A nitrogen-for-carbon substitution (NC) (next to 1 Nb and 5 Ti) in Ti3Nb2C4 (C2/m) (1 in 12) was studied in hybrid DFT (HSE06) (remark: doubtful: it includes the strain energy of another functional's geometry), where its ΔE_sub equals -1.71 eV. LaCuMgSe3 (P21/m) (at 300 K) was studied in DFT (r2SCAN), where its κ_L along a equals 1.4 W/m·K, its κ_L along b equals 2.4 W/m·K and its lattice thermal conductivity along the c axis equals 1.7 W/m·K. C12H21ClO3Sn2 (P-1) was studied in r²SCAN+rVV10 shifted to the HSE06 gap, where its E_onset (direct absorption, α = 1/μm) equals 5.68 eV, its computed absorption edge offset above E_g equals 0.33 eV, its E_onset (direct absorption, α = 10/μm) equals 5.93 eV, its direct optical absorption coefficient α at λ = 589 nm equals 0.00 per μm and its ideal solar conversion efficiency of a 0.5 micron thick PV cell without phonon-assisted absorption equals 0.0 %. Within r²SCAN with HSE06 band edges, La5Si3 on Si(001), with segregated H (remark: this method failed its lab check) is found to have a Schottky barrier to the conduction band of 0.21 eV and a Schottky barrier to the valence band of 0.91 eV. Pd2PtSn (F-43m) was studied in DFT (r2SCAN), where its Drude plasma frequency equals 7.08 eV, its RMS Fermi velocity equals 8.79 ×10⁵ m/s and its bulk resistivity × electron mean free path equals 8.64 ×10⁻¹⁶ Ω m². Within hybrid DFT (HSE06), a bromine-for-tellurium substitution (BrTe) in CuZn2GaTe4 (I-42m) (1 in 16) is found to have a ΔE_sub of 0.92 eV. Within DFT (r2SCAN), YHfPd4Al2 (P-6m2) is found to have a d_NN(Pd–Al) of 2.59 angstrom, a d_NN(Hf–Pd) of 2.84 angstrom and a d_NN(Y–Pd) of 2.95 angstrom. the interface between NbNi3 and H-terminated diamond(110) was studied in DFT (r2SCAN), where its interfacial energy γ equals 1.66 J m⁻². Within r²SCAN+rVV10, BaPt2B2C (I4/mmm) is found to have an E_form of -0.46 eV atom⁻¹. Within r²SCAN+rVV10, the 119Sn Mössbauer spectrum of Ba2Sn2S5 (C2/m) is found to have a Sn isomer shift relative to CaSnO3 or SnO2 of 2.48 mm/s, a Mössbauer quadrupole splitting of tin of 1.61 mm/s, a V_zz at the Sn nucleus of -18.7 ×10²¹ V/m² and a η of the EFG at Sn of 0.48. an alpha-AgSbS2(102) slab (C2/c) (S-terminated, with S and Ag2Sb2 beneath, from the bulk band edges) was studied in DFT (r2SCAN), where its surface EA equals 4.09 eV. Electrons as charge carriers in InVO2(SeO3)2 (Pm) was studied in HSE06 + SOC, where its S at carrier concentration 1e+18 cm⁻³ and T = 900 K equals -766 μV K⁻¹, its S at carrier concentration 1e+19 cm⁻³ and T = 900 K equals -567 μV K⁻¹, its S at carrier concentration 1e+20 cm⁻³ and T = 900 K equals -368 μV K⁻¹ and its S at carrier concentration 1e+21 cm⁻³ and T = 900 K equals -161 μV K⁻¹.